trigonal ordered AlP₀.₂₅As₀.₇₅ (space group P3m1, No. 156) by PET-OMat-S (machine-learned potential) -> unit-cell volume (8 atoms) 182.7 Å³
HfSi2 (space group Fm-3m) by DFT-PBEsol -> volume of the unit cell (Z = 4) 236.4 Å³, volume per atom 19.70 Å³
orthorhombic Bi₂K₄O₅ (space group Amm2, No. 38) by optB88-vdW -> unit cell volume (22 atoms) 486.4 Å³
triclinic MoW₂Si₅Ge (space group P1, No. 1) by DFT-PBE -> volume of the conventional unit cell (Z = 1) 125.1 Å³
monoclinic VMnO₄ (space group Cm, No. 8) by r2SCAN+U -> volume of the conventional unit cell 253.7 Å³, number of atoms in the cell 24, volume per atom 10.57 Å³
ZnPtAgGa (space group F-43m) by rev-vdW-DF2 -> unit cell volume 249.6 Å³, number of atoms in the cell 16
tetragonal Zn₃Au₄Zr (space group P4/mmm, No. 123) by PET-OMAD-S (machine-learned potential) -> cell volume V (8 atoms) 131.6 Å³, volume per atom 16.45 Å³
cubic Os₆Hf₂B (space group Fm3̄m, No. 225) by DFT (r2SCAN) -> volume of the conventional unit cell (Z = 4) 523.4 Å³, volume per atom 14.54 Å³
monoclinic ZnMg₃Cd₂S₆ (space group Cm, No. 8) by GAM -> cell volume (24 atoms) 571.7 Å³, volume per atom 23.82 Å³
triclinic ordered Hf₀.₅Zr₀.₅TiN₂O (space group P1, No. 1) by SevenNet-l3i5 (machine-learned potential) -> unit cell volume 117.8 Å³, number of atoms in the cell 10
tetragonal VNaN₂ (space group P4/nmm, No. 129) by DFT (r2SCAN) -> unit cell volume 101.1 Å³, number of formula units Z 2, volume per atom 12.64 Å³
MgPbZnSe3 (space group P3m1) by r2SCANh -> cell volume V 171.1 Å³, number of formula units Z 1